{"compound": "A15 Mo₃Pt", "method": "r²SCAN", "volume of the unit cell (Z = 2) [Å³]": 124.3}
{"compound": "La4PSbBi2", "space_group": "P2/m", "method": "r2SCAN+D3(BJ)", "volume of the unit cell [Å³]": 268.9, "number of formula units Z": 1, "volume per atom [Å³]": 33.62}
{"compound": "Ba₅Bi₂O₂", "space_group": "C2/m, No. 12", "method": "MACE-MPA-0+D3(BJ) (machine-learned potential)", "cell volume V (18 atoms) [Å³]": 622.8}
{"compound": "Cd₂SiTe₄", "space_group": "I-42m, No. 121", "method": "r²SCAN", "conventional cell volume [Å³]": 489.2, "number of formula units Z": 2}